DFT results

1. Ba2CN2Br2 in C2/m: DFT (PBEsol) incompressibility 36 GPa
2. Mg2InRuO6 in R3: r2SCAN meta-GGA incompressibility 172 GPa
3. InSbS in R-3m: r²SCAN+rVV10 incompressibility 27 GPa
4. YRh2Si2 in P4/nmm: r2SCAN meta-GGA incompressibility 168 GPa
5. ZnSnSbP in I2_12_12_1: r²SCAN+rVV10 incompressibility 60 GPa
6. CsNa2As in R3m: DFT (PBEsol) incompressibility 13 GPa
7. CuInGeS4 in I-4: r2SCAN meta-GGA incompressibility 44 GPa
8. Ba4RhCu in P2/m: r²SCAN+rVV10 incompressibility 12 GPa
9. Ba3In2Se6 in C2/c: r²SCAN+rVV10 incompressibility 32 GPa
10. CsNdCdTe3 in Cmcm: r²SCAN+rVV10 incompressibility 21 GPa
11. CuIn3P2Te2 in P-4m2: r²SCAN+rVV10 incompressibility 61 GPa
12. Ga4Se3S in P6_3mc: r²SCAN+rVV10 incompressibility 33 GPa
13. Cd4ZnSe5 in I-4: r2SCAN meta-GGA incompressibility 54 GPa
14. MAB phase Mn2AlB2 in Cmmm: r2SCAN meta-GGA incompressibility 137 GPa
15. Ta5AlB2 in I4/mcm: r2SCAN meta-GGA incompressibility 229 GPa
16. InGeS3 in C2/m: r²SCAN+rVV10 incompressibility 33 GPa